DFT results

1. orthorhombic MgTe2O5(010)/hexagonal InN(10-10) heterojunction: r2SCAN+rVV10 with HSE06 band edges Ev(film) - Ev(substrate) -0.106 eV, Ec(film) - Ec(substrate) 2.48 eV
2. orthorhombic ZnBeTe2 (Pmc2_1, no. 26), (010) facet, film thickness 14.3 Å: HSE06 surface energy per unit area 0.31 J/m2
3. tetragonal ordered Cs0.5Rb0.5O3 (I4/mcm, no. 140): r2SCAN+rVV10 (remark: the magnetic order is undecided) max. atomic moment 0.30 Bohr magnetons, magnetisation μ0M 0.08 T, energy change from FM to the most stable non-FM ordering 0.0 meV per magnetic atom
4. monoclinic GaZn2Ba2 (C2/m, no. 12): r2SCAN magnetisation μ0M 0.035 T, electron spin polarisation at εF 14 %
5. tetragonal Cd4AuPdLi2 (P4/mmm, no. 123): r2SCAN Pd 4d contribution to N(EF) in states per eV per Pd atom 0.15, Au 5d contribution to N(EF) in states per eV per Au atom 0.049, Cd 4d contribution to N(EF) in states per eV per Cd atom 0.005
6. triclinic Sn2InAu9 (P-1, no. 2): r2SCAN Au–Sn nearest-neighbor distance 2.76 Å, Au–In nearest-neighbor distance 2.79 Å, closest Au–Au contact distance 2.82 Å
7. trigonal AlCo3Mn2 (P-3m1, no. 164): r2SCAN bulk modulus K 199 GPa
8. rhombohedral ordered Cd0.5Hg0.5Se (R3m, no. 160): AM05 volume 29.0 Å³/atom